With PET-OMat-S+D3(BJ) (machine-learned potential), we obtain for BrILi₂ (Cm, monoclinic) a conventional cell volume (16 atoms) of 434.0 Å³.